compound & space group & method & remark & magnetic moment per formula unit [μB] \\
\hline
barium zinc copper oxide (Ba$_{4}$ZnCuO$_{6}$) & No. 12 & AM05 & another spin order may be lower & 1.00 \\
intermetallic IrCu$_{2}$Ag & No. 99 & r2SCAN meta-GGA & - & 0.00 \\
LiZr3TaN6 & Ia-3 & r2SCAN meta-GGA & - & 0.00 \\
lithium ruthenium fluoride (LiRuF$_{6}$) & No. 148 & GGA-PBE & - & 0.00 \\
copper magnesium oxide (Cu$_{2}$MgO$_{2}$) & No. 92 & r2SCAN meta-GGA & - & 0.00 \\
intermetallic Co$_{2}$PdNi$_{4}$ & No. 166 & r2SCAN meta-GGA & another spin order may be lower & 7.02 \\
strontium chromium vanadium oxide (Sr$_{2}$CrVO$_{6}$) & No. 123 & r²SCAN+U & - & 0.00 \\
intermetallic CsK & No. 225 & GGA-PBE & - & 0.00 \\